| Formula | Symmetry | Method | Result |
|---|---|---|---|
| Cu(C4H4N2)(SCN) | P21 | r²SCAN+rVV10 and r²SCAN | hole polaron coupling constant (Froehlich alpha) 2.30; hole-polaron binding energy Eb 48 meV; polaronic hole mass 4.0 mₑ; effective longitudinal optical phonon frequency 19 meV |
| beta-KBH4 | - | r2SCAN | hole polaron coupling constant (Froehlich alpha) 6.82; effective longitudinal optical phonon frequency 39 meV |
| VAg3Se2S2 | Cmm2 | r²SCAN+rVV10 and r²SCAN | hole polaron coupling constant (Froehlich alpha) 0.279; hole-polaron binding energy Eb 7.4 meV; polaronic hole mass 0.71 mₑ; effective longitudinal optical phonon frequency 26 meV |
| alpha-(UO2)2(C2O4)(OH)2·2H2O | - | r²SCAN+rVV10 and r²SCAN | hole polaron coupling constant (Froehlich alpha) 5.46; hole-polaron binding energy Eb 364 meV; effective longitudinal optical phonon frequency 61 meV |
| K2TiHF7 | P21/m | r2SCAN | hole polaron coupling constant (Froehlich alpha) 30.0; effective longitudinal optical phonon frequency 36 meV |
| P2TeSe6 | R3 | r²SCAN+rVV10 and r²SCAN | hole polaron coupling constant (Froehlich alpha) 1.77; hole-polaron binding energy Eb 38 meV; polaronic hole mass 2.4 mₑ; effective longitudinal optical phonon frequency 21 meV |
| YNb3P6O24 | R3 | r2SCAN | hole polaron coupling constant (Froehlich alpha) 11.5; effective longitudinal optical phonon frequency 88 meV |
| La3SbO3 | C2/m | r2SCAN | hole polaron coupling constant (Froehlich alpha) 1.60; hole-polaron binding energy Eb 67 meV; polaronic hole mass 0.71 mₑ; effective longitudinal optical phonon frequency 40 meV |
| BaSr(CO3)2 | C2/c | r2SCAN | hole polaron coupling constant (Froehlich alpha) 8.74; effective longitudinal optical phonon frequency 45 meV |
| Cr2MgBaO8 | P-3m1 | r2SCAN | hole polaron coupling constant (Froehlich alpha) 7.04; effective longitudinal optical phonon frequency 39 meV |
| BaSc2Se4O12 | P-1 | r2SCAN | hole polaron coupling constant (Froehlich alpha) 6.28; effective longitudinal optical phonon frequency 44 meV |